crystal  space group  functional  orientationally averaged effective hole mass (harmonic average) [m0]
Ag2 Be1 Br4  I-42m  DFT (r2SCAN)  0.991
Pt3 S1 Se9 Zr2  Cm  rMS-RPBEl  1.011